Simulation summary

SnSiF6 (C2/c, #15) by r²SCAN → heat of formation -3.04 eV atom⁻¹
Mo2Nb2C3 (C2/m, #12), dilute Ge impurity by r²SCAN → Ge solution energy E_sol 3.09 eV, enthalpy of dissolution per Ge atom at saturation 3.47 eV, volume change per Ge solute atom 7.0 Å^3
Ga4PbCaO8 (Imm2, #44) by r²SCAN → hole effective mass along a 1.8 m0, m*h,∥c 2.8 m0, effective mass of holes in the b direction 2.9 m0
Ti2SiAsTe2 (P-4m2, #115), two-dimensional crystal, 1 layer thick by r2SCAN+D3(BJ) → density of states within about 0.2 eV of the Fermi energy 0.323 states/eV per atom
Ta2Zr3C5 (R-3m, #166) by r²SCAN → vibrational Helmholtz energy A_vib at 50 K 69 meV atom⁻¹, vibrational Helmholtz energy A_vib at 100 K 68 meV atom⁻¹, vibrational Helmholtz energy A_vib at 200 K 60 meV atom⁻¹, vibrational Helmholtz energy A_vib at 298 K 44 meV atom⁻¹, vibrational Helmholtz energy A_vib at 600 K -39 meV atom⁻¹, vibrational Helmholtz energy A_vib at 1000 K -203 meV atom⁻¹
AlGaSrTe4 (P4/nbm, #125) by DD-r2SCANH+SOC → calculated smallest valence-to-conduction band gap at the same k-point 1.758 eV
CdGeN2 (I-42d), (110) surface, ending in N over CdGe, from the bulk band edges by HSE06 → VBM depth below vacuum 6.40 eV
Pt3IrB2 (C2/m, #12) by r²SCAN → single-crystal elastic constant C11 315 GPa, single-crystal elastic constant C12 275 GPa, single-crystal elastic constant C13 183 GPa, single-crystal elastic constant C22 297 GPa, single-crystal elastic constant C23 173 GPa, single-crystal elastic constant C33 451 GPa
MoP(10-11)/hexagonal BN(0001) by r2SCAN+rVV10 with HSE06 band edges (remark: this method failed a lab check: a barrier's change between two metals on one substrate) → φBn 2.49 eV, φBp 3.02 eV
3R-WSe2 (R3m, #160), at T = 600 K by r2SCAN+rVV10 → phonon frequency at 50% of cumulative κ_lat (grain size 100 nm) 80 cm^-1, phonon frequency at 90% of cumulative κ_lat (grain size 100 nm) 121 cm^-1
Ga2SrS4 (Fddd, #70) by r²SCAN (remark: without LO-TO splitting) → highest phonon wavenumber at q = 0 (without LO–TO splitting) 408 cm^-1
ZrNbSiC (P63mc) by HSE06 → lowest optical phonon frequency at Γ (imaginary shown as negative) 96.26 cm^-1
V2CaK2O7 (P-1, #2) by r²SCAN (remark: without LO-TO splitting) → highest phonon wavenumber at q = 0 (without LO–TO splitting) 955 cm^-1
Ni2NbB2 (I4/mmm, #139) by r²SCAN → logarithmic volume derivative of the magnetic moment 3.82, bulk modulus of elasticity 284 GPa
YF3(010)/La2Hf2O7(110) interface by r2SCAN+rVV10 → ideal work of separation 0.73 J m-2, shortest interatomic distance across the interface 2.18 Å, interface dipole 0.84 eV
αII-VO5P, N atom occupying an O lattice site (N_O), 2c position, (x, y, z) = (0.25, 0.25, 0.75) by HSE06 (remark: further charges may be stable) → (3+/-) charge transition level above the VBM 1.24 eV, (3+/-) charge transition level below the CBM 1.86 eV
SbS2 (C2/m, #12) by HSE06 + spin-orbit coupling → Seebeck coefficient α (undoped, direction of maximum σ, T = 900 K) -502 μV/K, undoped Seebeck coefficient along the second-best conducting direction at 900 K -66 μV/K, intrinsic Seebeck coefficient along the least conductive principal axis at 900 K -50 μV/K
ScNiBi(110)/AlSb(110) interface by r2SCAN+rVV10 → ideal work of separation 1.90 J m-2, shortest interatomic distance across the interface 2.56 Å, interface dipole -0.0950 eV
TlMnICl2 (P21/m) by r2SCAN+U+rVV10 → principal EFG component Vzz at the I site 19.1 ×10²¹ V/m², electric field gradient asymmetry η at the iodine nucleus 0.69, I quadrupolar coupling constant CQ (absolute value) 318 MHz, highest I NQR frequency 88.6 MHz
Co8Ni (I4/mmm) by r²SCAN → heat of formation 0.01 eV atom⁻¹
Sn2Pd5Mn3 (R-3m, #166) by r²SCAN → product of resistivity and electron mean free path along the least favourable axis 16.8 ×10⁻¹⁶ Ω m², transport spin polarization Pt 30 %
VCrPt6 (P4/mmm), -1.5% biaxial strain in the (001) plane by r2SCAN+SOC → calculated energy gap 0.00 eV
Mo3W4Zn4N14 (P-6m2, #187) by r²SCAN → V/N 9.7 Å3/atom
AlFe6Si (P4/mmm, #123) by r²SCAN → magnetisation μ0M 1.79 T, spin polarization of the density of states at the Fermi level 19 % [lab value: Fe3Al0.5Si0.5 (alloy): saturation moment per atom 1.38 μB (10 K, spontaneous magnetisation, vibrating sample magnetometer)]